{"formula": "Ca(OH)2 on ZrSSe", "xc": "r2SCAN+rVV10 with HSE06 band edges", "conduction band offset ΔEc (positive if lower in ZrSSe) [eV]": 3.90}
{"formula": "monoclinic ZrO2", "sg": "P21/c", "case": "C on O's site next to Ta on Zr's site", "xc": "DFT-r2SCAN", "metastable transition level ε(-/0) measured from the VBM [eV]": 1.91}
{"formula": "rhombohedral CdZnTeSe", "sg": "R3m, rhombohedral", "xc": "r2SCAN + spin-orbit coupling", "a-axis Seebeck coefficient αa (undoped, T = 600 K) [μV/K]": -387, "a-axis Seebeck coefficient αa (undoped, T = 900 K) [μV/K]": -280, "intrinsic Scc(600 K) [μV/K]": -788, "intrinsic Scc(900 K) [μV/K]": -528}
{"formula": "orthorhombic MnAlSi", "sg": "Pnma, orthorhombic", "xc": "DFT-PBEsol", "heat of formation [eV/atom]": -0.44}
{"formula": "triclinic Hg₂SiF₆", "sg": "P-1, triclinic", "xc": "r2SCAN+rVV10", "hole effective mass at 18° from [01−1] [m_e]": 1.4, "hole effective mass at 21° from [111] [m_e]": 3.4, "valence-band hole effective mass at an angle of 19° to a [m_e]": 6.2}
{"formula": "SrPtAuSn2", "sg": "P4/nmm", "case": "(101) surface, ending in AuSn over PtSn and, on the other side, ending in 2 Sr over AuSn", "xc": "DFT-r2SCAN", "mean surface energy γ [J/m2]": 0.85, "average of the principal surface stresses (mean of both faces, tension positive) [N/m]": 0.8}
{"formula": "orthorhombic Ba₂Zn₃Si", "sg": "Fmmm, orthorhombic", "xc": "DFT-r2SCAN", "Zn–Si nearest-neighbor distance [angstrom]": 2.47, "Ba–Zn nearest-neighbor distance [angstrom]": 3.46}
{"formula": "Pt12AlSn3", "sg": "P4/mmm", "case": "119Sn Mössbauer spectrum", "xc": "DFT-r2SCAN", "site-averaged isomer shift δIS (CaSnO₃ or SnO₂ reference) [mm/s]": 1.44}
{"formula": "tetragonal BaAu₂Te₂", "sg": "I4₁/amd, tetragonal", "case": "holes", "xc": "HSE06 + spin-orbit coupling", "Seebeck coefficient S at T = 600 K and doping concentration 1e+18 cm⁻³ [μV/K]": 590, "Seebeck coefficient S at T = 600 K and doping concentration 1e+19 cm⁻³ [μV/K]": 393, "Seebeck coefficient S at T = 600 K and doping concentration 1e+20 cm⁻³ [μV/K]": 206, "Seebeck coefficient S at T = 600 K and doping concentration 1e+21 cm⁻³ [μV/K]": 64}
{"formula": "tetragonal La₃BiO₂", "sg": "I4/mmm, tetragonal", "xc": "DFT-r2SCAN", "density ρ [g/cm³]": 7.60}
{"formula": "triclinic NdBO₃", "case": "temperature: 600 K", "xc": "DFT-r2SCAN", "third-order anharmonic force in classically sampled thermal configurations as a percent of the harmonic force": 19, "percent of heat-carrying phonon scattering due to four-phonon processes": 26, "off-diagonal contribution to lattice thermal conductivity in percent": 35}
{"formula": "SrScSi4N7", "sg": "P63mc", "case": "at 600 K", "xc": "DFT-r2SCAN", "median phonon mean free path for heat conduction [nm]": 17, "median phonon group velocity (heat-carrying modes) [km/s]": 4.5, "median heat-carrier lifetime [ps]": 4.6}